First-principles data

When the (11-20) facet of MgBeZn2Te4 (space group #156) (10.6 Å film) is calculated with HSE06, the surface formation energy is 0.21 J m⁻².